Simulation summary

1. N3Sc2Ti (P4/nmm): r2SCAN cell volume V (Z = 2) 128.4 Å³
2. HfS4Ti (P-3m1): r²SCAN+rVV10 cell volume V 124.8 Å³, number of formula units Z 1, volume per atom 20.81 Å³
3. Mg2P2Se6 (R-3): r²SCAN+rVV10 unit cell volume (hexagonal axes) 716.4 Å³, number of formula units Z 3
4. O6PdRa2Zr (P-3m1): r2SCAN volume of the unit cell 166.4 Å³, number of formula units Z 1
5. AsLiRhSc (F-43m): MS2 unit cell volume (Z = 4) 234.7 Å³, volume per atom 14.67 Å³
6. Ba2Ge2Sr (P21/c): r2SCAN unit cell volume 1784 Å³, number of atoms in the cell 50
7. Mg2HgSnSe4 (Pmm2): MACE-MPA-0 (machine-learned potential) unit cell volume 190.5 Å³, number of formula units Z 1, volume per atom 23.82 Å³
8. CaCu2O3 (Pmmn): MACE-MPA-0 (machine-learned potential) volume of the unit cell (12 atoms) 153.6 Å³
9. H4Li2Pt (I4/mmm): r2SCAN unit cell volume (14 atoms) 132.7 Å³
10. Rb2FeAuCl6 (I4/mmm): r²SCAN+rVV10 unit cell volume (Z = 2) 521.4 Å³, volume per atom 26.07 Å³
11. Na2Zn2Si2O7 (Ama2): HSE06 unit cell volume 650.5 Å³, number of atoms in the cell 52
12. spinel CdIn2O4 (Fd-3m): PBEsol cell volume (Z = 8) 773.6 Å³, volume per atom 13.81 Å³
13. Li2AgBi (F-43m): r2SCAN unit-cell volume 311.8 Å³, number of formula units Z 4
14. GeLa2Sn2Zn6 (Amm2): r2SCAN unit cell volume (Z = 2) 462.4 Å³
15. AuCuNi2Sn4 (P-3m1): PBEsol volume of the unit cell (8 atoms) 146.5 Å³, volume per atom 18.31 Å³
16. ReTaYZn (F-43m): PBE unit cell volume (Z = 4) 295.1 Å³, volume per atom 18.45 Å³
17. C2PbSi (P3m1): PBE volume of the conventional unit cell (8 atoms) 115.1 Å³
18. Se5Sn2Sr (Pna21): r2SCAN volume of the conventional unit cell 903.7 Å³, number of formula units Z 4
19. As3Nb2P5Ta2 (P1): HISS cell volume V 196.6 Å³, number of formula units Z 1, volume per atom 16.38 Å³
20. bismuth sesquioxide (P3121): r2SCAN unit cell volume 291.0 Å³, number of formula units Z 3
21. Ag2SSeSnTe (Cc): PBEsol conventional cell volume (24 atoms) 657.6 Å³
22. BCdCl2CsO3Zn (R3): r²SCAN+D3(BJ) unit cell volume (hexagonal axes) 664.1 Å³, number of atoms in the cell 27
23. XA-type AlFeMn2: MACE-MPA-0 (machine-learned potential) volume of the conventional unit cell (16 atoms) 190.6 Å³
24. Hf3In4Mg (Pmna): r2SCAN volume of the unit cell 343.4 Å³, number of atoms in the cell 16